## AlAgTi2 [P4/mmm]
DFT (r2SCAN) results
ρλ along the worst axis: 37.2 ×10⁻¹⁶ Ω m²